Calculated properties

r2SCAN predicts that Zr2Si (I4/mcm, tetragonal) has an optical reflectivity R at 450 nm of 51 %, an optical reflectivity R at 550 nm of 49 %, an optical reflectivity R at 633 nm of 54 % and an optical reflectivity R at 650 nm of 53 %.
r2SCAN gives MgScHf2N4 (Imma, orthorhombic) an optical reflectivity R at 450 nm of 16 %, an optical reflectivity R at 550 nm of 6 %, an optical reflectivity R at 633 nm of 6 % and an optical reflectivity R at 650 nm of 17 %.
r2SCAN predicts that TiAu4Al (Cmmm, orthorhombic) has an optical reflectivity R at 450 nm of 48 %, an optical reflectivity R at 550 nm of 51 %, an optical reflectivity R at 633 nm of 56 % and an optical reflectivity R at 650 nm of 56 %.
r2SCAN predicts that LuRuGe (Pnma, orthorhombic) has an optical reflectivity R at 450 nm of 45 %, an optical reflectivity R at 550 nm of 48 %, an optical reflectivity R at 633 nm of 49 % and an optical reflectivity R at 650 nm of 50 %.
r2SCAN predicts that Sc2ZrN3 (Immm, orthorhombic) has an optical reflectivity R at 450 nm of 20 %, an optical reflectivity R at 550 nm of 3 %, an optical reflectivity R at 633 nm of 51 % and an optical reflectivity R at 650 nm of 63 %.
r2SCAN predicts that Sr3Pt2Si4 (C2/m, monoclinic) has an optical reflectivity R at 450 nm of 36 %, an optical reflectivity R at 550 nm of 47 %, an optical reflectivity R at 633 nm of 45 % and an optical reflectivity R at 650 nm of 44 %.
r2SCAN gives Th4Ge3N2 (C2/m, monoclinic) an optical reflectivity R at 450 nm of 44 %, an optical reflectivity R at 550 nm of 40 %, an optical reflectivity R at 633 nm of 43 % and an optical reflectivity R at 650 nm of 44 %.
r2SCAN gives RhGa2Al (Cmcm, orthorhombic) an optical reflectivity R at 450 nm of 49 %, an optical reflectivity R at 550 nm of 53 %, an optical reflectivity R at 633 nm of 50 % and an optical reflectivity R at 650 nm of 49 %.